MgZr4N6 in C2/m, gap: HSE06, wavelength: 248, period: 100, width: 30, height: 180; PBEsol with the gap of HSE06, with independent particles; film RI at 248 nm 2.81; imaginary part of the film's refractive index at 248 nm 1.59
MgHg12 in Im-3, gap: HSE06, wavelength: 248, period: 100, width: 30, height: 150; PBEsol, with independent particles; film RI at 248 nm 0.38; imaginary part of the film's refractive index at 248 nm 1.81